First-principles data

[r2SCAN meta-GGA] Ni2Ca2B (No. 15): cell volume V = 338.0 Å³, number of formula units Z = 4
[r2SCAN+rVV10] TlSeCN (No. 57): cell volume V = 356.2 Å³, number of formula units Z = 4, volume per atom = 22.26 Å³
[MEAM (force field)] Ti2Pt3 (Cmcm): cell volume V = 311.9 Å³, number of atoms in the cell = 20, volume per atom = 15.59 Å³
[rSCAN] MoTiN2 (No. 25): cell volume V = 39.09 Å³, number of atoms in the cell = 4
[DFT (PBE)] orthorhombic LaScO3 (Pnma): cell volume V (Z = 4) = 270.8 Å³
[r2SCAN+U] LiNiPO4 (lithium nickel phosphate) (No. 63): cell volume V = 267.4 Å³, number of atoms in the cell = 28
[PBE+D3(BJ)] In6Se3Te2S (No. 8): cell volume V (Z = 2) = 741.4 Å³, volume per atom = 30.89 Å³
[SCAN] zircon-type LuVO4 (I41/amd): cell volume V = 303.8 Å³, number of atoms in the cell = 24
[DFT-LDA] Zn4HfZr (No. 216): cell volume V = 370.1 Å³, number of atoms in the cell = 24
[SevenNet-l3i5 (machine-learned potential)] Zr2Ni2GeSi3 (Pm) (remark: doubtful: it relaxed to a cell whose proportions differ from the given one's by over 8%): cell volume V = 126.1 Å³, number of atoms in the cell = 8
[r2SCAN meta-GGA] Y2Zn3N4 (P21/m): cell volume V = 233.6 Å³, number of atoms in the cell = 18
[DFT-LDA] Ir3W (No. 221): cell volume V = 56.43 Å³, number of atoms in the cell = 4, volume per atom = 14.11 Å³
[MS2] α-Fe2O3 (R-3c): cell volume V (hexagonal axes, Z = 6) = 263.7 Å³
[r2SCAN meta-GGA] SnAu2Sc2 (No. 127): cell volume V (Z = 2) = 203.5 Å³, volume per atom = 20.35 Å³
[PET-MAD-S 1.6 (machine-learned potential)] ScPd6Sn2 (P-62m): cell volume V (Z = 1) = 152.2 Å³, volume per atom = 16.91 Å³
[SevenNet-l3i5 (machine-learned potential)] Si2GeSn (No. 156): cell volume V = 98.66 Å³, number of formula units Z = 1
[PET-OMat-S (machine-learned potential)] ZnPd2Ti (No. 139): cell volume V = 119.3 Å³, number of atoms in the cell = 8
[revPBE+D3(BJ)] purple plague (AuAl2) (Fm-3m): cell volume V (12 atoms) = 209.7 Å³
[DFT (PBEsol)] GaB12C2 (No. 166): cell volume V (hexagonal axes) = 350.5 Å³, number of atoms in the cell = 45
[r2SCAN meta-GGA] Mn2PtO6 (C2/m): cell volume V = 350.6 Å³, number of formula units Z = 4
[r2SCAN+rVV10] InAgSeS (No. 9): cell volume V = 412.3 Å³, number of formula units Z = 4, volume per atom = 25.77 Å³
[HSE06 hybrid DFT] Ti2BiLiO6 (No. 146): cell volume V (hexagonal axes, 30 atoms) = 342.6 Å³, volume per atom = 11.42 Å³
[DFT (PBE)] Ir7Sc4Si6 (No. 229): cell volume V (34 atoms) = 523.6 Å³
[HSE06 hybrid DFT] Hf2MgC (No. 166): cell volume V (hexagonal axes) = 217.3 Å³, number of formula units Z = 3
[DFT (PBE)] TaOI2 (No. 12): cell volume V = 503.8 Å³, number of atoms in the cell = 16
[HSE06+D3] FeCr2O4 (iron chromite) (No. 227) (remark: D3 may have made this false): cell volume V (56 atoms) = 574.6 Å³
[r2SCAN-L] Si4CGe3 (No. 115): cell volume V (Z = 1) = 145.1 Å³
[DFT (PBEsol)] MgP4O8 (P-1): cell volume V (Z = 1) = 165.4 Å³
[HSE06 hybrid DFT] Bi7Sb (R3m): cell volume V (hexagonal axes, Z = 3) = 854.3 Å³, volume per atom = 35.60 Å³
[AM05] SnNi2Zr2 (No. 65): cell volume V (10 atoms) = 171.2 Å³
[DFT (PBEsol)] TaPt6Pb (Amm2): cell volume V = 777.4 Å³, number of atoms in the cell = 48
[DFT (PBE)] Cu6SeS5 (No. 156): cell volume V (Z = 1) = 212.9 Å³